First-principles data

## monoclinic Dy2O3 (C2/m), interstitial Ag
r2SCAN results
remark: may include the filling of a band
binding energy (BE) of one additional Ag atom: -5.54 eV